Calculated properties

DFT-PBE predicts that SiSn [R3m] (remark: doubtful: the gap is so narrow that the bands may be inverted) has a reciprocal of the direction-averaged inverse hole effective mass of 0.066 m₀.
DFT-r2SCAN predicts that MgHg3Zn4S8 [R3m] has a reciprocal of the direction-averaged inverse hole effective mass of 0.363 m₀ and a ΔH_mix relative to HgZnS2 (R3m) and MgZnS2 (R3m) of 0.198 meV atom⁻¹.
Experimentally, unstrained SiC (3C, F-43m) has a hole mass of 0.45 m_e. RPBE predicts that 3C-SiC [F-43m] (+1.5% biaxial strain in the (110) plane) has a reciprocal of the direction-averaged inverse hole effective mass of 0.487 m₀, a strain-induced change in total energy of 7.631 meV atom⁻¹ and a mean in-plane normal stress in the tension-positive convention of 7.572 GPa.
GLLB-SC predicts that Al3P2Sb [I-4m2] (-0.8% biaxial strain parallel to (001)) (remark: doubtful) has a reciprocal of the direction-averaged inverse hole effective mass of 0.394 m₀.
DFT-PBEsol gives Ba2ZrSnO6 [P4/mmm] (-0.5% biaxial strain parallel to (001)) (remark: doubtful) a reciprocal of the direction-averaged inverse hole effective mass of 1.186 m₀.
WC predicts that ScGaN2 [R-3m] has a reciprocal of the direction-averaged inverse hole effective mass of 0.638 m₀.
BLYP gives KLaHf2Se6 [P4/mmm] (remark: doubtful: the gap is so narrow that the bands may be inverted) a reciprocal of the direction-averaged inverse hole effective mass of 0.627 m₀.
DFT (LDA) gives Sr2HfTiO6 [I4/m] a reciprocal of the direction-averaged inverse hole effective mass of 1.962 m₀.
LAK gives a 2D form of CdPSe3 [R-3] (2L) a reciprocal of the direction-averaged inverse hole effective mass of 0.608 m₀.
GLLB-SC predicts that BaCaTi2O6 [P4/mmm] (P = 4 GPa) (remark: doubtful) has a reciprocal of the direction-averaged inverse hole effective mass of 1.669 m₀.
DFT (LDA) gives Cd2TeS [P-4m2] (remark: doubtful: the gap is so narrow that the bands may be inverted) a reciprocal of the direction-averaged inverse hole effective mass of 0.081 m₀.
rSCAN gives InGaAlAs3 [Imm2] a reciprocal of the direction-averaged inverse hole effective mass of 0.146 m₀.